First-principles data

Calculations on ordered Hf0.5Ti0.5VSi2 (#6) with PET-OMat-S (machine-learned potential) yield a volume of the conventional unit cell of 117.2 Å³, a number of atoms in the cell of 8 and a volume per atom of 14.65 Å³.
Calculations on Ge6S5Se (#12) with r²SCAN yield a volume of the conventional unit cell (Z = 2) of 485.3 Å³ and a volume per atom of 20.22 Å³.
Calculations on SrCaIn2Al2Te8 (P422) with PBEsol yield a volume of the conventional unit cell of 460.8 Å³ and a number of atoms in the cell of 14.
Calculations on Cs3AuGe4 (#59) with MACE-MPA-0 (machine-learned potential) yield a volume of the conventional unit cell of 605.9 Å³, a number of formula units Z of 2 and a volume per atom of 37.87 Å³.
Calculations on LaNi2SnSi (#107) with r²SCAN yield a volume of the conventional unit cell (Z = 2) of 184.7 Å³ and a volume per atom of 18.47 Å³.
Calculations on zinc selenide (ZnSe) with B3LYP yield a volume of the conventional unit cell (Z = 4) of 193.1 Å³.
With PBEsol, we obtain for Sr2GeSe3 (#164) a volume of the conventional unit cell of 162.7 Å³ and a number of atoms in the cell of 6.
With OFR2, we obtain for HfBi2 (P4/nmm) a volume of the conventional unit cell (6 atoms) of 157.6 Å³.
Calculations on Ba2IrC6 (#225) with MS-PBEl yield a volume of the conventional unit cell (Z = 4) of 493.0 Å³.
Calculations on TiNb2Ru3 (P4/mmm) with HSE06 yield a volume of the conventional unit cell (6 atoms) of 90.37 Å³.
With r²SCAN, we obtain for Y3TiN (Pm-3m) a volume of the conventional unit cell (5 atoms) of 112.0 Å³.
With HSE06, we obtain for InAl2AsBi2 (P3m1) a volume of the conventional unit cell (Z = 1) of 184.5 Å³ and a volume per atom of 30.74 Å³.
Calculations on β-titanium with r²SCAN yield a volume of the conventional unit cell of 34.38 Å³, a number of atoms in the cell of 2 and a volume per atom of 17.19 Å³.
With SevenNet-l3i5 (machine-learned potential), we obtain for YScAl2O6 (#146) a volume of the conventional unit cell (hexagonal axes) of 327.1 Å³ and a number of formula units Z of 3.
With HSE12s, we obtain for TaNbSi2C4 (#156) a volume of the conventional unit cell of 97.14 Å³ and a number of formula units Z of 1.
With BEEF-vdW, we obtain for TlCuSe (#194) a volume of the conventional unit cell (Z = 2) of 153.4 Å³.